First-principles data

Al₃GaN₄ in Pm, no. 6 by r²SCAN => unit-cell volume 85.20 Å³, number of formula units Z 1
Sr2PdAg in P4/mmm by vdW-DF2 => unit-cell volume (4 atoms) 120.2 Å³